| compound | space group | method | result |
|---|---|---|---|
| Cu$_3$Ir$_4$O$_{12}$ | Im-3 | r2SCAN | energy above hull 72 meV/atom; cohesive energy 4.70 eV/atom; states at Fermi level 0.69 per eV per atom; unenhanced Sommerfeld coefficient 30.8 mJ/(mol K²); density 9.55 g/cm³; formation energy with spin-orbit coupling -0.816 eV/atom |
| ScCoIr$_2$B$_2$ | Cmmm | r2SCAN | energy above hull 49 meV/atom; cohesive energy 6.54 eV/atom; states at Fermi level 0.24 per eV per atom; unenhanced Sommerfeld coefficient 3.36 mJ/(mol K²); density 11.91 g/cm³; formation energy with spin-orbit coupling -0.638 eV/atom |
| BaSrCa$_2$Ni | P4/mmm | r2SCAN | energy above hull 88 meV/atom; cohesive energy 2.50 eV/atom; states at Fermi level 0.72 per eV per atom; unenhanced Sommerfeld coefficient 8.50 mJ/(mol K²); density 3.01 g/cm³ |
| La4CoMn3O12 | P-1 | r²SCAN+U | energy above hull 0.0 meV/atom; states at Fermi level 0.017 per eV per atom; unenhanced Sommerfeld coefficient 0.8 mJ/(mol K²); density 6.71 g/cm³ |
| Mo$_6$ZnSi | Pm-3 | r2SCAN | energy above hull 3 meV/atom; cohesive energy 5.16 eV/atom; states at Fermi level 0.40 per eV per atom; unenhanced Sommerfeld coefficient 7.60 mJ/(mol K²); density 9.42 g/cm³ |
| PtAu$_5$ | Cmmm | r2SCAN | energy above hull 13 meV/atom; cohesive energy 3.79 eV/atom; states at Fermi level 0.29 per eV per atom; unenhanced Sommerfeld coefficient 4.02 mJ/(mol K²); density 19.09 g/cm³; formation energy with spin-orbit coupling 0.012 eV/atom |
| TaNi$_4$Cu | F-43m | r2SCAN | energy above hull 40 meV/atom; cohesive energy 5.26 eV/atom; states at Fermi level 0.62 per eV per atom; unenhanced Sommerfeld coefficient 8.82 mJ/(mol K²); density 11.31 g/cm³; formation energy with spin-orbit coupling -0.187 eV/atom |
| Pd$_3$Cu$_2$Ag$_2$ | C2/m | r2SCAN | energy above hull 43 meV/atom; cohesive energy 3.75 eV/atom; states at Fermi level 0.25 per eV per atom; unenhanced Sommerfeld coefficient 4.13 mJ/(mol K²); density 10.74 g/cm³ |
| Nb$_2$V$_3$Mo | R-3m | r2SCAN | energy above hull 0.0 meV/atom; cohesive energy 5.52 eV/atom; states at Fermi level 0.50 per eV per atom; unenhanced Sommerfeld coefficient 7.08 mJ/(mol K²); density 7.71 g/cm³ |
| Y$_7$Ni$_2$Te$_2$ | Imm2 | r2SCAN | energy above hull 0.0 meV/atom; cohesive energy 4.62 eV/atom; states at Fermi level 0.67 per eV per atom; unenhanced Sommerfeld coefficient 17.4 mJ/(mol K²); density 5.63 g/cm³; formation energy with spin-orbit coupling -0.733 eV/atom |
| YAu6Ga | C2/m | r2SCAN | energy above hull 54 meV/atom; cohesive energy 3.83 eV/atom; states at Fermi level 0.28 per eV per atom; unenhanced Sommerfeld coefficient 5.28 mJ/(mol K²); density 15.05 g/cm³; formation energy with spin-orbit coupling -0.397 eV/atom |
| Pd$_3$ZnIn$_3$ | R-3m | r2SCAN | energy above hull 105 meV/atom; cohesive energy 3.46 eV/atom; states at Fermi level 0.39 per eV per atom; unenhanced Sommerfeld coefficient 6.37 mJ/(mol K²); density 9.37 g/cm³ |
| Sc$_5$CoCu$_2$ | Pbam | r2SCAN | energy above hull 53 meV/atom; cohesive energy 4.26 eV/atom; states at Fermi level 0.79 per eV per atom; unenhanced Sommerfeld coefficient 14.88 mJ/(mol K²); density 4.63 g/cm³ |
| FeCoZn$_2$ | P4mm | r2SCAN | energy above hull 81 meV/atom; cohesive energy 3.13 eV/atom; states at Fermi level 0.27 per eV per atom; unenhanced Sommerfeld coefficient 2.56 mJ/(mol K²); density 8.14 g/cm³ |
| CoGe$_{13}$Si$_{17}$P | Pm | r2SCAN | energy above hull 87 meV/atom; cohesive energy 4.27 eV/atom; states at Fermi level 0.02 per eV per atom; unenhanced Sommerfeld coefficient 1.9 mJ/(mol K²); density 3.77 g/cm³ |
| Zr$_6$Co$_2$Rh | Immm | r2SCAN | energy above hull 48 meV/atom; cohesive energy 5.74 eV/atom; states at Fermi level 0.77 per eV per atom; unenhanced Sommerfeld coefficient 16.29 mJ/(mol K²); density 7.44 g/cm³ |